Computed values

CsCl-type RuAl, +1.5% [001]/[110] shear strain by r2SCAN => average nearest-neighbor distance ⟨dNN⟩ 2.564 Å, shortest Ru nearest-neighbour distance 2.564 Å, maximum first-shell bond length around ruthenium 2.601 Å
PbLa2Br2 [R-3m] by r2SCAN+rVV10 => energy spacing of the two uppermost valence bands 0.00 eV